First-principles data

Compound  Space group  Functional  Remark  ΔEf [eV per atom]
Ba6AlGa3Ge2Si2  P1  MACE-MPA-0 (machine-learned potential)  -  -0.49
Cr2MnC  Pnma  r2SCAN meta-GGA  -  0.08
KNbO(P₂O₇)  P2₁/c  r2SCAN meta-GGA  -  -2.59
Ag₃SO₃F₃  R3  r2SCAN meta-GGA  -  -1.02
NbB12  Fm-3m  HSE06 hybrid DFT  doubtful: it includes the strain energy of another functional's geometry  -0.02
Li₆V₂O₇  P-1  r²SCAN+U  -  -2.38
Na₂TcF₆  P-3m1  RPA@r²SCAN  -  -2.44
Hg₄SnGe₃S₄  P3m1  PET-OMAD-S (machine-learned potential)  doubtful: it relaxed to a cell whose proportions differ from the given one's by over 8%  -0.16
ZrTaNb  I4mm  GGA-PBEsol  -  0.06
Zr₁₀PdPt  C2/m  PET-OMAD-S (machine-learned potential)  -  -0.28
CoBe₂  P-62m  r2SCAN meta-GGA  -  -0.04
ZnPtSbO₆  P-31c  r2SCAN meta-GGA  -  -1.09
CaLaCrTaO₆  Pc  r²SCAN+U  -  -3.21
PdRhCo₃  Cmmm  PET-OMat-S (machine-learned potential)  -  0.07
Nb₃C₂  Fddd  r2SCAN meta-GGA  -  -0.63
CrB4  Immm  HSE06 hybrid DFT  -  -0.12